Calculated properties

PBE+U run on orthorhombic SrMnGa₄O₈ [Imm2] finished: unit cell volume (28 atoms) = 374.9 Å³
PET-OMat-S (machine-learned potential) run on InSbSe2 [R-3m] finished: unit cell volume (hexagonal axes) = 337.1 Å³, number of formula units Z = 3
DFT-LDA run on AlGeSe [C2/m] finished: unit-cell volume (12 atoms) = 280.8 Å³, volume per atom = 23.40 Å³
PET-OMat-S (machine-learned potential) run on monoclinic Sn₂SiC₃ [Cm] finished: unit cell volume = 208.7 Å³, number of formula units Z = 2, volume per atom = 17.39 Å³
r2SCAN+U run on triclinic Na₂Ni(SeO₄)₂ [P1̄] finished: unit cell volume (Z = 1) = 175.4 Å³
r2SCAN+U run on monoclinic CoScZrO₅ [Cc] finished: unit cell volume = 352.3 Å³, number of atoms in the cell = 32, volume per atom = 11.01 Å³
DFT (PBEsol) run on tetragonal HfTa₃Cr₄ [P4/mmm] finished: unit cell volume = 117.4 Å³, number of atoms in the cell = 8, volume per atom = 14.67 Å³
DFT-LDA run on tetragonal aluminum tantalate (AlTaO₄) [I4̄m2] finished: conventional cell volume = 134.0 Å³, number of atoms in the cell = 12